First-principles data

wurtz-stannite Cu₂CdSnS₄, cobalt at the tin position, growth conditions most conducive to defect formation
functional: r2SCAN with HSE06 band edges
formation energy with Fermi level in mid gap: 1.02 eV

MgCdHg₂Se₄ (I-42m), -0.8% strain applied along the [100] axis
functional: HSE
lattice constant c: 12.21 Å
density: 6.219 g/cm³
mean distance to the nearest neighbour: 2.614 Å
shortest distance from Mg to its first shell of neighbours: 2.582 Å
longest distance from Mg to its first shell of neighbours: 2.582 Å
mean transverse strain: 0.332 %

Cu₂SiCl₆ (R3)
functional: rVV10
elastic constant C33: 36.85 GPa
elastic constant C44: 4.10 GPa
Poisson's ratio (Hill average): 0.342

YCoHfN3 (R3m)
functional: r²SCAN
energy of formation: -1.3 eV per atom

MgZn₃Se₄ (I-42m)
functional: r²SCAN
energy of formation: -1.0 eV per atom

BaPd2P4 (I4/mmm), holes
functional: r2SCAN with spin–orbit coupling
remark: The undoped crystal's own electrons and holes change the coefficient by 10 μV/K or more up to 10²¹ per cm³ at 300 K, up to 10²¹ at 600 K and up to 10²¹ at 900 K, and the second set's often at heavier doping and lower temperature too. Those values hang on the overlap, and on giving electrons and holes the same relaxation time. r2SCAN can close a real gap. HSE06 gives these bands no gap
Seebeck coefficient at 300 K (doping 1e+18 per cm³): 23 μV/K
Seebeck coefficient at 300 K (doping 1e+19 per cm³): 23 μV/K
Seebeck coefficient at 300 K (doping 1e+20 per cm³): 22 μV/K
Seebeck coefficient at 300 K (doping 1e+21 per cm³): 18 μV/K

ZnBe₂S₃ (Fdd2)
functional: r²SCAN
highest phonon frequency: 622 cm-1
highest longitudinal phonon frequency at gamma: 622 cm-1
mean phonon frequency: 335 cm-1
Debye temperature of the mean phonon frequency: 643 K
widest phonon gap: 95 cm-1
zero point energy: 62.3 meV/atom

Na2CaRuO4 (Imma)
functional: r²SCAN
energy above hull: 25 meV/atom
cohesive energy: 4.67 eV/atom
density: 4.36 g/cm³

C₆H₅NO₃ (P2₁/m), under an applied pressure of 4 GPa
functional: LDA
hole mass (harmonic mean over directions): 1.727 m_e

In₂SnTe (R3m)
functional: r2SCAN+rVV10
calculated band gap: 0.0 eV

PdCuAsS (P4/nmm)
functional: MACE-MPA-0 (machine-learned potential)
lowest optical phonon at the zone centre (negative if imaginary): -30.84 cm⁻¹

calcite-type MnCO₃(10-11), terminated by a half-occupied layer of MnO₂, with CO beneath
functional: r2SCAN+U
filled surface states above valence top: 0.23 eV
empty surface states below conduction bottom: 0.34 eV
tensile surface stress averaged over directions: 0.1 N/m

CsKTi₂Br₈ (P-1)
functional: r2SCAN+U+rVV10
mean electron mass: 28.00 electron masses

Sr2ZnPdO5 (Cmc21), Al on Zn's site, in equilibrium with the phases into which the crystal would decompose
functional: r2SCAN with HSE06 band edges
remark: further charges may be stable
formation energy with Fermi level at valence band top (charge +1): -1.05 eV

Mg4IrPd (I422), spin-orbit: if heavy
functional: the Boltzmann equation for a metal (on r2SCAN's electron-phonon coupling, with PBEsol's spin-orbit correction)
phonon-limited resistivity at 300 K in r2SCAN, with any correction for spin-orbit coupling: 8.00 μΩ cm
phonon-limited resistivity at 300 K along the best direction in r2SCAN, with any correction for spin-orbit coupling: 6.50 μΩ cm
ratio of the highest to the lowest resistivity by direction in r2SCAN, with any correction for spin-orbit coupling: 2.29
mean free path of electrons at 300 K in r2SCAN, with any correction for spin-orbit coupling: 18.2 nm
Drude lifetime of the electrons at 300 K in r2SCAN, with any correction for spin-orbit coupling: 20.9 fs
resistivity at 300 K of a square wire 8 nm wide in r2SCAN, with any correction for spin-orbit coupling: 23.8 μΩ cm

Li₂YScPd₂Sn₂ (P-4m2)
functional: r²SCAN
volume: 18 Å³ per atom